First-principles data

[r2SCAN] orthorhombic Co1 Er1 Sn1 [Pnma]: molecular-field ordering temperature without the contribution of the 4f moments = 388 K